Calculated properties

Task: estimate the DFT-r2SCAN result for gamma-YDS (for T = 600 K).
Answer: cubic forces at classical thermal displacements percent of harmonic 19, four phonon percent of heat carrying phonons scattering 19 and tunnelling percent of conductivity 20

Task: estimate the r2SCAN+rVV10 result for La3MnGaSe7 (space group P63) (at 300 K).
Answer: cubic forces at classical thermal displacements percent of harmonic 19, four phonon percent of heat carrying phonons scattering 7 and tunnelling percent of conductivity 17